Calculated properties

When Ca2NiWO6 in Fm-3m is calculated with PBEsol, the conventional cell volume (Z = 4) is 462.7 Å³. We ran r2SCAN+rVV10 on TeO2 in P2_1, no. 4 and found that its unit cell volume is 182.9 Å³ and its number of formula units Z is 4. We ran PET-OMat-S (machine-learned potential) on zincblende NbN and found that its unit cell volume (Z = 4) is 109.8 Å³. We ran r2SCAN+rVV10 on Al2GaB6 in R-3m, no. 166 and found that its unit cell volume (hexagonal axes) is 236.3 Å³ and its number of atoms in the cell is 27. When HfZrRe4 in F-43m, no. 216 is calculated with optB88-vdW, the unit cell volume is 418.9 Å³ and the number of atoms in the cell is 24. When Sc3AlN4 in Cmmm, no. 65 is calculated with PBE, the volume of the unit cell (16 atoms) is 173.5 Å³. When Pd2Pt6Ga in P4_2/mnm, no. 136 is calculated with r2SCAN, the cell volume is 270.0 Å³ and the number of atoms in the cell is 18. When tetragonal perovskite BaTiO3 is calculated with LDA, the volume of the unit cell (Z = 1) is 61.83 Å³. We ran rVV10 on VTaCTe2 in P3m1 and found that its unit cell volume (Z = 1) is 96.35 Å³ and its volume per atom is 19.27 Å³. We ran r2SCAN on LaPd4Au7Hg in Imm2, no. 44 and found that its unit cell volume is 484.6 Å³, its number of formula units Z is 2 and its volume per atom is 18.64 Å³. We ran PBEsol on Pt3Ag5 in P4/mmm and found that its volume of the conventional unit cell (Z = 1) is 127.6 Å³. We ran r2SCAN on gamma-Ti3O5 in C2/c and found that its cell volume is 340.0 Å³ and its number of atoms in the cell is 32. We ran r2SCAN+D4 on GeBr2 in P-3m1, no. 164 and found that its unit-cell volume is 88.89 Å³, its number of atoms in the cell is 3 and its volume per atom is 29.63 Å³. We ran r2SCAN on Ni3Ga2Si3 in R-3m, no. 166 and found that its cell volume (hexagonal axes) is 312.7 Å³ and its number of atoms in the cell is 24. We ran PET-OMat-S (machine-learned potential) on MnFe2Pd3Ni6 in Pmm2 and found that its cell volume (Z = 1) is 148.8 Å³. When L10 NiPt in P4/mmm, no. 123 is calculated with PBEsol, the unit cell volume is 25.64 Å³, the number of formula units Z is 1 and the volume per atom is 12.82 Å³. We ran MACE-MPA-0 (machine-learned potential) on TiIr2B4 in Immm, no. 71 (remark: doubtful: it relaxed to a cell whose proportions differ from the given one's by over 8%) and found that its unit-cell volume is 135.0 Å³ and its number of formula units Z is 2. We ran HSE06+D3 on LuInCl6 in C2/m, no. 12 and found that its unit cell volume (32 atoms) is 928.8 Å³. We ran PET-OMAD-S (machine-learned potential) on PdSn2 in Fm-3m, no. 225 and found that its unit-cell volume is 267.6 Å³ and its number of formula units Z is 4. When ZrSiO4 in Amm2, no. 38 is calculated with PBE, the volume of the conventional unit cell is 571.4 Å³ and the number of atoms in the cell is 24. When Sc5InN6 in C2/m, no. 12 is calculated with PET-OMAD-S+D3(BJ) (machine-learned potential), the unit cell volume (Z = 2) is 266.3 Å³. We ran SevenNet-0 (machine-learned potential) on TaSi3C4 in P3m1, no. 156 and found that its volume of the unit cell is 90.36 Å³ and its number of atoms in the cell is 8. When TaSi4C5 in R3m is calculated with GFN1-xTB (tight binding), the cell volume (hexagonal axes, 30 atoms) is 353.3 Å³ and the volume per atom is 11.78 Å³. We ran BLYP on mullite-type Bi2Fe4O9 and found that its cell volume (30 atoms) is 436.8 Å³.